{"formula": "LaAgHg", "sg": "#187", "xc": "r2SCAN meta-GGA", "energy width ΔE of the hyperbolic window [eV]": 0.00, "avg. Im ε_inter for λ from 800 to 2500 nm": 44}
{"formula": "Mg₃Au₂Zn (101) surface", "sg": "#123", "case": "d_slab = 9.4 Å", "xc": "HSE06 hybrid DFT", "remark": "doubtful: it includes the strain energy of another functional's geometry", "surface formation energy [J/m²]": 1.06}
{"formula": "RbAuI₃", "sg": "#12", "xc": "r2SCAN+rVV10", "Rb 4p electron count per atom (filled states)": 6.0, "barycentre of the filled part of the Rb 4p band referenced to the valence band edge Ev [eV]": -10.38, "Au 5d electron count per atom (filled states)": 9.5, "barycentre of the filled part of the Au 5d band referenced to the valence band edge Ev [eV]": -3.46, "I 5p electron count per atom (filled states)": 5.4, "barycentre of the filled part of the I 5p band referenced to the valence band edge Ev [eV]": -1.75}
{"formula": "Cu₄ZnCdSi₂S₄Se₄", "sg": "#1", "xc": "SCAN+rVV10", "remark": "doubtful: it includes the strain energy of another functional's geometry", "alloy formation enthalpy from the C2 parent compounds Cu₂ZnSiS₂Se₂ and Cu₂CdSiS₂Se₂ [meV per atom]": 5.406}
{"formula": "MnSiF₆", "sg": "#148", "xc": "r2SCAN+U", "theoretical Eg [eV]": 5.75}
{"formula": "SrSeO₃", "sg": "#1", "xc": "HSE06 hybrid DFT", "theoretical Eg [eV]": 5.79}
{"formula": "CsCl-type LaIn", "sg": "#221", "xc": "HSEsol", "mean atomic volume [Å³ per atom]": 29.8}
{"formula": "Ca₂PbSi₃O₉", "sg": "#2", "case": "calculated at 600 K", "xc": "r2SCAN meta-GGA", "κph [W m⁻¹ K⁻¹]": 1.3, "lattice thermal conductivity κl in the absence of isotopic disorder [W m⁻¹ K⁻¹]": 1.3, "lattice thermal conductivity including grain-boundary scattering (100 nm grains) [W m⁻¹ K⁻¹]": 1.2, "lattice contribution to the thermal diffusivity [mm²/s]": 0.46, "heat capacity at constant volume (Cv) [MJ/(m³ K)]": 2.79, "anharmonic phonon line width in % of frequency (heat-capacity-weighted average)": 5.0}
{"formula": "CrMn₃P₄", "sg": "#6", "xc": "r2SCAN meta-GGA", "heat of formation [eV atom⁻¹]": -0.55}
{"formula": "hexagonal Tb(0001) deposited on monoclinic Sc₂Si₂O₇(010), lattice match 2", "xc": "r2SCAN+rVV10", "shortest film–substrate distance [Å]": 2.25, "interface dipole Δ [eV]": 1.30}
{"formula": "Sr3Al4O9", "sg": "P-1", "case": "holes", "xc": "r2SCAN + SOC", "remark": "The holes are so heavy that they may hop rather than move in bands, which the calculation assumes", "thermoelectric power (TEP) at 900 K with doping of 1e+18 per cubic centimetre [μV/K]": 841, "thermoelectric power (TEP) at 900 K with doping of 1e+19 per cubic centimetre [μV/K]": 642, "thermoelectric power (TEP) at 900 K with doping of 1e+20 per cubic centimetre [μV/K]": 444, "thermoelectric power (TEP) at 900 K with doping of 1e+21 per cubic centimetre [μV/K]": 245}
{"formula": "Mg₁₇In₁₂", "sg": "#217", "xc": "r2SCAN meta-GGA", "mean atomic volume [Å³ per atom]": 23.2}
{"formula": "ScIrAl", "sg": "#62", "xc": "r2SCAN meta-GGA", "remark": "metallic, and in good metals electrons carry most of the heat", "bulk-to-shear modulus ratio": 3.52, "P-wave velocity VP [km/s]": 4.74, "transverse speed of sound [km/s]": 2.15, "average acoustic velocity [km/s]": 2.42, "characteristic Debye temperature Θ [K]": 280, "minimal lattice thermal conductivity (k_min) [W m⁻¹ K⁻¹]": 0.76}
{"formula": "LaCmZr2O7", "sg": "Imma", "xc": "HSE06 hybrid DFT", "theoretical Eg [eV]": 4.66}
{"formula": "Cs6Au3ICl2", "sg": "C2/m", "xc": "r2SCAN+rVV10", "magnitude of the Cl quadrupole coupling constant [MHz]": 0.531, "highest NQR transition frequency for Cl [MHz]": 0.276}
{"formula": "Ti₆O", "sg": "#65", "xc": "r2SCAN meta-GGA", "Ti 3d partial density of states at the Fermi level per eV per Ti atom": 0.73, "O 2p partial density of states at the Fermi level per eV per O atom": 0.043}
{"formula": "YMgGaS4", "sg": "Imma", "case": "at 300 K", "xc": "r2SCAN meta-GGA", "wavenumber below which modes carry 50% of the heat in a polycrystal with 100 nm grains [cm-1]": 64, "wavenumber below which modes carry 90% of the heat in a polycrystal with 100 nm grains [cm-1]": 171}
{"formula": "Sc₂VMoO₆", "sg": "#146", "xc": "r2SCAN+U", "mean atomic volume [Å³ per atom]": 11.4}
{"formula": "CaVO₃ (110) surface", "sg": "#2", "case": "O-terminated, with O and Ca beneath", "xc": "r2SCAN+U", "surface formation energy [J/m²]": 0.71}
{"formula": "CdAlAsSe", "sg": "#160", "case": "Sn(Al), 1/7 substitution", "xc": "HSE06 hybrid DFT", "theoretical maximum gap around the Fermi energy [eV]": 1.468, "theoretical ε(lowest unoccupied) − ε(highest occupied) [eV]": 0.000}
{"formula": "Ru2IrO7", "sg": "P42/mmc", "xc": "r2SCAN+rVV10", "mean atomic volume [Å³ per atom]": 10.9}
{"formula": "MgAg5Sb", "sg": "P4/mmm", "xc": "r2SCAN meta-GGA", "Ag 4d partial density of states at the Fermi level per eV per Ag atom": 0.058, "Sb 5s partial density of states at the Fermi level per eV per Sb atom": 0.037, "Sb 5p partial density of states at the Fermi level per eV per Sb atom": 0.97}
{"formula": "Zr₇N₈", "sg": "#2", "xc": "r2SCAN meta-GGA", "elastic shear modulus [GPa]": 153, "Young modulus [GPa]": 377, "Poisson's ratio ν": 0.23, "calculated density [g/cm^3]": 6.57, "K [GPa]": 234, "universal anisotropy": 0.09}
{"formula": "calcite-type MgCO₃", "xc": "r2SCAN meta-GGA", "average QTAIM charge of Mg [e]": 1.78, "average QTAIM charge of C [e]": 2.39, "average QTAIM charge of O [e]": -1.39}
{"formula": "BaNi2(PO4)2", "sg": "R-3", "case": "(01-12) surface, ending in O over Ni, from the bulk band edges", "xc": "HSE06 hybrid DFT", "VBM depth below vacuum [eV]": 7.60}
{"formula": "In₃AsSe₃", "sg": "#8", "xc": "r2SCAN + SOC", "remark": "The undoped crystal's own electrons and holes change the coefficient by 10 μV/K or more up to 10¹⁸ per cm³ at 600 K and up to 10¹⁹ at 900 K, and the second set's often at heavier doping and lower temperature too. Those values, of which some even have their sign reversed, hang on the gap, and on giving electrons and holes the same relaxation time. r2SCAN usually makes a gap too narrow. HSE06 gives these bands a gap of 0.91 eV", "σ/τ (undoped, 300 K) [×10¹⁸ per Ω m s]": 0.00030, "σ/τ (undoped, 600 K) [×10¹⁸ per Ω m s]": 0.070, "σ/τ (undoped, 900 K) [×10¹⁸ per Ω m s]": 0.49}
{"formula": "MgPdCuAu", "sg": "#216", "xc": "r2SCAN meta-GGA", "mean atomic volume [Å³ per atom]": 15.0}
{"formula": "TaV₅C₃ (101̄) surface", "sg": "#12", "xc": "r2SCAN meta-GGA", "surface formation energy [J/m²]": 3.06}
{"formula": "MgHfPd₂Bi₂", "sg": "#122", "case": "p-type conduction", "xc": "HSE06 + SOC", "thermoelectric power (TEP) at 300 K with doping of 1e+18 per cubic centimetre [μV/K]": 43, "thermoelectric power (TEP) at 300 K with doping of 1e+19 per cubic centimetre [μV/K]": 85, "thermoelectric power (TEP) at 300 K with doping of 1e+20 per cubic centimetre [μV/K]": 72, "thermoelectric power (TEP) at 300 K with doping of 1e+21 per cubic centimetre [μV/K]": 26}
{"formula": "RbGe₃TaO₉", "sg": "#188", "xc": "HSE06 hybrid DFT", "theoretical smallest direct band-gap energy Eg,dir [eV]": 5.65, "theoretical band gap including spin-orbit coupling [eV]": 5.53, "theoretical spin-orbit-corrected direct band-gap energy [eV]": 5.64}
{"formula": "La₂AuAs", "sg": "#63", "xc": "r2SCAN+rVV10", "elastic tensor component C11 [GPa]": 109, "elastic tensor component C12 [GPa]": 35.4, "elastic tensor component C13 [GPa]": 69.8, "elastic tensor component C22 [GPa]": 87.8, "elastic tensor component C23 [GPa]": 61.1, "elastic tensor component C33 [GPa]": 104}
{"formula": "CaPdIrO₆", "sg": "#163", "xc": "r2SCAN meta-GGA", "average QTAIM charge of Ca [e]": 1.67, "average QTAIM charge of Pd [e]": 1.54, "average QTAIM charge of Ir [e]": 2.27, "average QTAIM charge of O [e]": -0.91}